Formula	Symmetry	System	experimental value	Theory	Remark	Result
Cd3O2S	Cc	-	-	r2SCAN meta-GGA	-	upper limit of the phonon spectrum 463 cm^-1; maximum ωLO(Γ) 457 cm^-1; average phonon frequency ⟨ω⟩ 226 cm^-1; Debye characteristic temperature from the first moment of the phonon spectrum 433 K; largest gap in the vibrational density of states (VDOS) 60 cm^-1; zero-point energy 42.0 meV/atom
ilmenite-type LiNbO3	R-3	Gd substituting for Nb, 1 in 8	-	SOGGA	-	net μ_spin per cell 7 μB; max. atomic spin moment ms 6.767 μB
Si/Si0.84375Ge0.15625 on Si(001)	-	-	-	HSE06+SOC	-	conduction band offset of Si₀.₈₄₃₇₅Ge₀.₁₅₆₂₅ with respect to Si 0.0421 eV; valence band offset of Si with respect to Si₀.₈₄₃₇₅Ge₀.₁₅₆₂₅ -0.164 eV; calculated band gap Eg of Si 1.12 eV; calculated band gap Eg of Si₀.₈₄₃₇₅Ge₀.₁₅₆₂₅ 1.00 eV
NbCo3	P63mc	-	NbCo3 (phase not stated): formation enthalpy -14.1 kcal/mol (298 K)	r²SCANh	-	ΔEf 0.00 eV atom⁻¹
TiTaS4	C2/m	-	-	r²SCAN+rVV10	-	principal component of the electric field gradient at the titanium site -2.87 ×10²¹ V/m²; Ti-site field-gradient asymmetry parameter 0.24; Ti quadrupolar coupling constant CQ (absolute value) 17.2 MHz; Ti NQR frequency ν_NQR (highest line) 3.65 MHz; principal component of the electric field gradient at the tantalum site -13.6 ×10²¹ V/m²; Ta-site field-gradient asymmetry parameter 0.33
O₇Pd₂Y₂	No. 227	-	-	DD-r²SCANH with spin-orbit coupling	-	calculated electronic band gap 2.48 eV
Ca₃Mg₄Sr	No. 123	-	-	HSE06 hybrid DFT	doubtful: the k-mesh, or the interpolation on it, may be too coarse	second-order elastic constant C44 22.58 GPa
BiLa₃Ru	No. 194	-	-	r²SCAN+rVV10	-	shear modulus 20.3 GPa; Young's modulus E 52.8 GPa; Poisson's coefficient ν 0.30; volumetric mass density 8.09 g/cm³; bulk modulus 43.5 GPa; universal anisotropy factor AU 0.41
Ca2InGaSe5	Cmc21	-	-	r²SCAN+rVV10 shifted to the HSE06 gap	-	refractive index at 589 nm for light polarized along a 2.96; refractive index n along [010] at λ = 589 nm 2.82; n (E ∥ c, λ = 589 nm) 3.05
HfNb5C4	C2/m	-	-	r2SCAN meta-GGA	-	volumetric mass density 8.59 g/cm³; signed distance to the hull of all other phases (positive above) 70 meV/atom; crystal binding energy relative to isolated atoms 7.55 eV atom⁻¹; N(EF) 0.37 per eV per atom
F₆InKPb	No. 74	-	-	r²SCAN shifted to the HSE06 gap	-	zero-frequency electronic refractive index 1.55; ε_inf 2.39; optical constant n at 589 nm 1.56; Δn(λ → ∞) 0.022; birefringence (λ = 589 nm) 0.024; Abbe value 44
Al₃GaO₈Zn₂	No. 166	(0001) biaxial strain, ε = +1.2%	-	HSE06 hybrid DFT	-	calculated minimum direct band gap 5.384 eV
AlTi₂V (221)	No. 63	-	-	r2SCAN meta-GGA	-	surface energy 2.06 J/m^2
Gd(IO3)3	P21/c	-	-	r²SCAN shifted to the HSE06 gap	-	zero-frequency electronic refractive index 1.97; ε_inf 3.89; optical constant n at 589 nm 2.02; Δn(λ → ∞) 0.096; birefringence (λ = 589 nm) 0.104; Abbe value 29
PdSe₂	No. 15	-	-	r2SCAN meta-GGA	-	44 component of the elastic stiffness tensor in Voigt notation 29.4 GPa; 55 component of the elastic stiffness tensor in Voigt notation 30.5 GPa; 66 component of the elastic stiffness tensor in Voigt notation 40.6 GPa; 15 component of the elastic stiffness tensor in Voigt notation 2.2 GPa; 25 component of the elastic stiffness tensor in Voigt notation 6.6 GPa; 35 component of the elastic stiffness tensor in Voigt notation -2.6 GPa
In	No. 69	-	-	r2SCAN meta-GGA	-	energy width ΔE of the hyperbolic window 0.00 eV; ⟨ε2^inter⟩ (800–2500 nm) 45